Stillinger-Weber (force field) gives Cd$_{3}$SSe$_{2}$ in Cm a unit-cell volume of 320.5 Å³, a number of atoms in the cell of 12 and a volume per atom of 26.71 Å³.

SCAN+rVV10 gives MgAl2SiO6 in R-3 a unit-cell volume (hexagonal axes, Z = 3) of 264.3 Å³.